Simulation summary

When Heusler MnCo₂Si [Fm-3m] is calculated with RPBE, the total spin moment is 5.0 μB per formula unit.

We ran HSEsol on Li10ZnSn4Te5Se9 [R3] and found that its magnetic moment per formula unit is 0.00 μB.

We ran r2SCAN on TiV2W [F-43m] and found that its total spin moment is 0.00 μB/formula unit.

We ran r2SCAN on Re3Pt9B4 [P-62m] and found that its magnetic moment is 0.00 μB per formula unit.

When FeLi₂F₅ [Cmcm] is calculated with r²SCAN+U, the net moment per formula unit is 0.00 μB.

When GaZnON [P3m1] is calculated with HSEsol, the net magnetic moment is 0.00 μB per formula unit.

When Sr2CuMnO3Se [P4/nmm] is calculated with HSE03 (remark: another spin order may be lower), the magnetic moment per formula unit is 4.05 μB.

We ran r²SCAN+rVV10 on MnAgCsTe₃ [P2₁/m] and found that its net moment per formula unit is 3.14 μB.

When Mo₃CoSb₄O₄F₃₆ [P1] is calculated with r²SCAN+U+rVV10 (remark: the magnetic order is undecided), the magnetic moment is 3.00 μB/formula unit.

We ran r2SCAN on FeZn [P4/mmm] and found that its net moment is 2.54 μB per formula unit.

We ran r²SCAN+rVV10 on Au₂Ba [P6/mmm] and found that its magnetic moment is 0.00 μB per formula unit.

We ran r2SCAN on In₃GdO₆ [P-3m1] and found that its net moment per formula unit is 0.00 μB.